crystal  space group  method  result
Li2SrZrO4  I-42m  DFT-r2SCAN  volume of the conventional unit cell (16 atoms) 203.0 Å³; volume per atom 12.69 Å³
α-bismuth(I) bromide  -  r2SCAN+D4  volume of the conventional unit cell 1137 Å³; number of formula units Z 16
Cd3Zn3S5Se  Pmm2  DFT-PBEsol  cell volume 218.7 Å³; number of atoms in the cell 12
Li2CuGe  F-43m  DFT-PBEsol  cell volume V 203.6 Å³; number of atoms in the cell 16
BaNb2F6  P-31m  DFT-r2SCAN  unit cell volume (Z = 1) 136.1 Å³
Cr8Al3C  P422  DFT-PBEsol  volume of the conventional unit cell (Z = 1) 139.0 Å³; volume per atom 11.58 Å³
BiSbSeS3  C2/m  r2SCAN+rVV10  conventional cell volume 605.0 Å³; number of formula units Z 4
ordered K0.25Rb0.75AgSe  I4mm  DFT-r2SCAN  unit cell volume 666.9 Å³; number of atoms in the cell 24